Simulation summary

SC16 AsGa was studied in GAM, where its unit cell volume (16 atoms) equals 373.0 Å³ and its volume per atom equals 23.31 Å³. Within DFT-r2SCAN, orthorhombic B2Ni2Tc [Pmmm, orthorhombic] is found to have a unit cell volume of 182.0 Å³ and a number of formula units Z of 4.